{"compound": "Ti5FeSn3", "space_group": "P63/mcm", "method": "GGA-PBE", "unit cell volume (Z = 2) [Å³]": 322.7, "volume per atom [Å³]": 17.93}
{"compound": "monoclinic NbTa2TiC2", "space_group": "Pm", "method": "GGA-PBEsol", "unit cell volume [Å³]": 80.48, "number of atoms in the cell": 6}
{"compound": "C6N12O16", "space_group": "P21/c", "method": "rVV10", "unit cell volume [Å³]": 791.0, "number of formula units Z": 2}
{"compound": "rhombohedral Ti3O", "space_group": "R-3c", "method": "r²SCAN", "volume of the unit cell (hexagonal axes) [Å³]": 328.6, "number of atoms in the cell": 24}
{"compound": "tetragonal MnSr4F10", "space_group": "I4/m", "method": "r2SCAN+U", "volume of the conventional unit cell (30 atoms) [Å³]": 455.4}
{"compound": "cubic SrSnO3", "space_group": "Pm-3m", "method": "GGA-PBE", "unit cell volume [Å³]": 69.01, "number of atoms in the cell": 5}
{"compound": "orthorhombic Al6Cu2CaSr", "space_group": "Amm2", "method": "r2SCAN+rVV10", "conventional cell volume [Å³]": 388.6, "number of formula units Z": 2}
{"compound": "rhombohedral LuKTe2", "space_group": "R-3m", "method": "GGA-PBE", "volume of the unit cell (hexagonal axes) [Å³]": 420.4, "number of formula units Z": 3}
{"compound": "Mn2Fe5Ni3", "space_group": "P2/m", "method": "GGA-PBEsol", "remark": "doubtful", "unit cell volume (10 atoms) [Å³]": 105.6}
{"compound": "K4Co3FeO8", "space_group": "P4mm", "method": "r2SCAN+U", "volume of the unit cell (Z = 1) [Å³]": 230.7}
{"compound": "pyrochlore Zr2La2O7", "method": "r2SCAN+D4", "unit cell volume (88 atoms) [Å³]": 1257}
{"compound": "monoclinic Mg2HgSeSTe", "space_group": "Cm", "method": "HSE", "unit cell volume (Z = 6) [Å³]": 1009}
{"compound": "orthorhombic Sc2LaSi4", "space_group": "Immm", "method": "r²SCAN", "unit cell volume (14 atoms) [Å³]": 275.1}
{"compound": "tetragonal V3Ta2HfC6", "space_group": "P4/mmm", "method": "HSE", "unit cell volume (12 atoms) [Å³]": 122.6}
{"compound": "Ba2CoN2", "space_group": "C2/m", "method": "GGA-PBEsol", "unit cell volume (20 atoms) [Å³]": 388.4}
{"compound": "B2 GaNi", "method": "PET-OMAD-S (machine-learned potential)", "conventional cell volume (2 atoms) [Å³]": 23.78}
{"compound": "orthorhombic Al4NP3", "space_group": "Amm2", "method": "r²SCAN", "cell volume (16 atoms) [Å³]": 280.6}
{"compound": "LiAu2As2", "space_group": "I4/mmm", "method": "r²SCAN", "volume of the unit cell (Z = 2) [Å³]": 206.9}
{"compound": "BiInSe2", "space_group": "C2/m", "method": "r2SCAN+rVV10", "conventional cell volume [Å³]": 482.2, "number of formula units Z": 4, "volume per atom [Å³]": 30.14}
{"compound": "Y8WMo7O24", "space_group": "P1", "method": "r2SCAN+U", "cell volume [Å³]": 989.6, "number of formula units Z": 2, "volume per atom [Å³]": 12.37}
{"compound": "orthorhombic Al3NiCo4", "space_group": "Cmmm", "method": "EAM (force field)", "unit-cell volume (16 atoms) [Å³]": 179.7, "volume per atom [Å³]": 11.23}
{"compound": "orthorhombic Al2GaAs2Sb", "space_group": "Imm2", "method": "PET-OMat-S (machine-learned potential)", "conventional cell volume [Å³]": 307.4, "number of atoms in the cell": 12}
{"compound": "cubic GaCr", "space_group": "P2_13", "method": "r²SCAN", "remark": "not the ground state; doubtful", "unit-cell volume (8 atoms) [Å³]": 105.7}
{"compound": "rhombohedral Sr4Se3S", "space_group": "R-3m", "method": "r2SCAN+rVV10", "cell volume (hexagonal axes) [Å³]": 709.7, "number of atoms in the cell": 24}
{"compound": "cubic GaMg3", "space_group": "Pm-3m", "method": "HSE", "unit cell volume (4 atoms) [Å³]": 82.08, "volume per atom [Å³]": 20.52}
{"compound": "SrCaSe6", "space_group": "P-4", "method": "r²SCAN", "conventional cell volume [Å³]": 202.0, "number of formula units Z": 1}
{"compound": "tetragonal Zn3Ti2Li3", "space_group": "P4mm", "method": "GGA-PBE", "unit cell volume [Å³]": 128.5, "number of atoms in the cell": 8, "volume per atom [Å³]": 16.07}
{"compound": "La6InPbGe", "space_group": "P-6", "method": "r2SCAN+SOC", "conventional cell volume (9 atoms) [Å³]": 294.2, "volume per atom [Å³]": 32.69}
{"compound": "monoclinic Zn4S3Te", "space_group": "Cm", "method": "GGA-PBE", "unit cell volume [Å³]": 358.2, "number of formula units Z": 2, "volume per atom [Å³]": 22.38}
{"compound": "A15 GaMo3", "space_group": "Pm-3n", "method": "r²SCAN", "unit cell volume [Å³]": 120.9, "number of atoms in the cell": 8}
{"compound": "CaBi", "space_group": "P63/mmc", "method": "r²SCAN", "cell volume V (Z = 2) [Å³]": 139.1}
{"compound": "triclinic Fe7Mn6", "space_group": "P-1", "method": "r²SCAN", "unit cell volume [Å³]": 165.0, "number of atoms in the cell": 13}